{"formula": "InSiSe3", "sg": "P-31m", "xc": "r2SCAN+rVV10", "rms displacement along one axis at 0 K (In) [Å]": 0.043, "rms displacement along one axis at 0 K (Si) [Å]": 0.049, "rms displacement along one axis at 0 K (Se) [Å]": 0.044}
{"formula": "double perovskite Sr2InOsO6", "xc": "DFT (r2SCAN)", "rms displacement along one axis at 0 K (Sr) [Å]": 0.041, "rms displacement along one axis at 0 K (In) [Å]": 0.031, "rms displacement along one axis at 0 K (Os) [Å]": 0.025, "rms displacement along one axis at 0 K (O) [Å]": 0.059}
{"formula": "CaAs2O6", "sg": "P63/mcm", "xc": "DFT (r2SCAN)", "rms displacement along one axis at 0 K (Ca) [Å]": 0.047, "rms displacement along one axis at 0 K (As) [Å]": 0.032, "rms displacement along one axis at 0 K (O) [Å]": 0.052}
{"formula": "NaGdCl4", "sg": "P-1", "xc": "r2SCAN+rVV10", "rms displacement along one axis at 0 K (Na) [Å]": 0.078, "rms displacement along one axis at 0 K (Gd) [Å]": 0.038, "rms displacement along one axis at 0 K (Cl) [Å]": 0.062}
{"formula": "Rb2USi4O12", "sg": "P-1", "xc": "DFT (r2SCAN)", "rms displacement along one axis at 0 K (Rb) [Å]": 0.060, "rms displacement along one axis at 0 K (U) [Å]": 0.030, "rms displacement along one axis at 0 K (Si) [Å]": 0.043, "rms displacement along one axis at 0 K (O) [Å]": 0.064}
{"formula": "AgAuF4", "sg": "I4/mcm", "xc": "DFT (r2SCAN)", "rms displacement along one axis at 0 K (Ag) [Å]": 0.046, "rms displacement along one axis at 0 K (Au) [Å]": 0.035, "rms displacement along one axis at 0 K (F) [Å]": 0.070}
{"formula": "YCr2Al20", "sg": "Fd-3m", "xc": "DFT (r2SCAN)", "rms displacement along one axis at 0 K (Y) [Å]": 0.041, "rms displacement along one axis at 0 K (Cr) [Å]": 0.040, "rms displacement along one axis at 0 K (Al) [Å]": 0.055}
{"formula": "CaVF4", "sg": "I41md", "xc": "r2SCAN+U", "rms displacement along one axis at 0 K (Ca) [Å]": 0.049, "rms displacement along one axis at 0 K (V) [Å]": 0.043, "rms displacement along one axis at 0 K (F) [Å]": 0.067}